DFT results

Crystal  Symmetry  System  Method  E_vac − E_F [eV]
tetragonal Ir4Fe3  I4/mmm  (107) slab  r²SCAN  5.11
hexagonal AlPd2Y  P63/mmc  (10-10) slab, 2 Al termination above YPd2  r²SCAN  3.97
trigonal Ta2ScMgN4  P-3m1  (10-12) slab  r²SCAN  4.22
Y3Th6N8  P-31m  (10-11) surface  r²SCAN  2.66
monoclinic CuAg2Co2  C2/m  (001) slab, 16.6 Å slab  optPBE-vdW  4.60
NbW4Mo3  Pmmm  (011) surface, ending in NbW over WMo  r²SCAN  3.80
ScIrO4  P21/c  (001) surface, 10.5 Å film  r²SCAN  5.67
hexagonal Ga2Cu3Mg  P63/mmc  (10-10) slab, 3.6 Å slab  r²SCAN  4.42
DyPdIn5  P4/mmm  (112) surface  r²SCAN  4.15
orthorhombic Zn4PtPdLa2  Amm2  (100) slab, half a layer of Zn termination above Zn and LaPd  r²SCAN  3.90
Ta2C  P-31m  (10-10) surface, 10.9 Å film  PBEsol  3.85
orthorhombic Ir5MgSc6  Immm  (100) slab  r²SCAN  3.94